According to DFT (r2SCAN), Fe2NiPt6 (Fmmm) has a d ln M/d ln V of 0.39 and a K of 238 GPa.